r2SCAN meta-GGA run on NpGdPO [#26] finished: net moment = 0.00 μB per atom
r2SCAN+rVV10 run on IrCrHf2 [#123] finished: net moment = 0.26 μB per atom
r2SCAN meta-GGA run on V4Cr2S9 [#15] finished: net moment = 0.93 μB per atom
vdW-DF-cx run on SiTe2 [P-3m1] finished: net moment = 0.00 μB per atom